[r2SCAN] Mn3Pt12Ru (space group P4/mmm, #123): energy above hull = 19 meV/atom, cohesive energy = 5.64 eV/atom, states at Fermi level = 0.72 per eV per atom, unenhanced Sommerfeld coefficient = 27.2 mJ/(mol K²), density = 17.99 g/cm³, formation energy with spin-orbit coupling = -0.358 eV/atom